Calculated properties

r2SCAN meta-GGA run on YbNi4P2 (space group P42/mnm) finished: volume of the unit cell = 175.4 Å³, number of atoms in the cell = 14, volume per atom = 12.53 Å³
PET-MAD-S 1.6 (machine-learned potential) run on orthorhombic MgZn2O3 (space group Imm2, orthorhombic) finished: volume of the unit cell = 141.7 Å³, number of atoms in the cell = 12
optB88-vdW run on tetragonal RuIn3 (space group P42/mnm, tetragonal) finished: volume of the unit cell = 368.5 Å³, number of atoms in the cell = 16
r2SCAN+rVV10 run on Bi12Te17 (space group C2/m) finished: volume of the unit cell = 2509 Å³, number of atoms in the cell = 58
r2SCAN meta-GGA run on Zr3N4 (space group R-3m) finished: volume of the unit cell (hexagonal axes) = 258.8 Å³, number of formula units Z = 3
MACE-MPA-0 (machine-learned potential) run on trigonal Ru3CuAl2 (space group P3m1, trigonal) finished: volume of the unit cell = 82.54 Å³, number of atoms in the cell = 6, volume per atom = 13.76 Å³
DFT (PBE) run on YAlO3 (space group R-3c) finished: volume of the unit cell (hexagonal axes, 30 atoms) = 311.8 Å³, volume per atom = 10.39 Å³
r2SCAN+rVV10 run on Ba2Bi2O2Se3 (space group C2/m) finished: volume of the unit cell = 473.4 Å³, number of atoms in the cell = 18